First-principles data

Within r²SCAN, orthorhombic AgMgF$_3$ in No. 62 is found to have a u$_{rms}$(Ag) along a at 298 K of 0.126 angstrom, a root mean square displacement (RMSD) of Ag along the crystallographic b axis at 298 K of 0.121 angstrom, a root mean square atomic displacement (Ag, ∥ c, 298 K) of 0.110 angstrom, a u$_{rms}$(Mg) along a at 298 K of 0.082 angstrom, a root mean square displacement (RMSD) of Mg along the crystallographic b axis at 298 K of 0.081 angstrom and a root mean square atomic displacement (Mg, ∥ c, 298 K) of 0.081 angstrom.
BaF$_2$ (111) grown on As$_2$Te$_3$ (001) was studied in r2SCAN+rVV10 with HSE06 band edges, where its VBO (film relative to the substrate) equals -4.27 eV and its CBO (film relative to the substrate) equals 3.90 eV.
Within r2SCAN+rVV10, P42/mnm RuO2(100) on Fm-3m Cu(111), fit 2 is found to have an ideal work of separation (W$_{sep}$) of 2.03 J m-2, a shortest interatomic distance across the interface of 1.94 angstrom and a Φ(film) − Φ(substrate) of 0.817 eV.
Zr on Sc's site in CsScMo2O8 in P-3m1 was studied in r2SCAN with HSE06 band edges (remark: further charges may be stable), where its number of unpaired electrons (q = +1) equals 0.00 and its number of unpaired electrons (q = 0) equals 1.
Within PET-MAD-S 1.6 (machine-learned potential), monoclinic SrTaF$_7$ in No. 11 is found to have a V/N of 13.1 A^3/atom.
Within r²SCAN, triclinic Ba$_3$Sr$_4$La$_3$Gd$_3$NiTe$_{12}$ in No. 1 is found to have a V/N of 36.4 A^3/atom.
MgZn2Te3 in Cc was studied in r2SCAN+rVV10, where its conduction-band density of states effective mass equals 0.15 m₀, its valence-band DOS effective mass equals 1.50 m₀, its smallest vertical gap to the next band up among states near the conduction band edge equals 0.35 eV, its effective electron mass m$_n$* in the direction of lowest mass equals 0.15 m₀, its effective electron mass m$_n$* in the direction of largest mass equals 0.16 m₀ and its abs(E$_c$↑ − E$_c$↓) equals 0.00 eV.
Within r²SCAN, a neutral Si-on-Ge antisite (site 7 of 7) in Ge7Si5 in Pm (24-atom cell, Si-rich) is found to have a ΔE$_f$ of 0.01 eV.